Simulation summary

| Formula | Space group | Theory | Result |
|---|---|---|---|
| KPt2Se3 | R-3m | r2SCAN+rVV10 | shear modulus of elasticity 17.4 GPa; elastic modulus 44.9 GPa; Poisson's ratio (μ) 0.29; mass density 7.41 g cm⁻³; bulk modulus 30.7 GPa; A^U 1.6 |
| Cd5GeAs2S4 | P-4m2 | DFT-r2SCAN | shear modulus of elasticity 20 GPa; elastic modulus 54 GPa |